* Br2ClSc2 (#12), neutral Sc self-interstitial, 30-atom cell, from the pure elements: rVV10 (remark: doubtful) formation energy 0.92 eV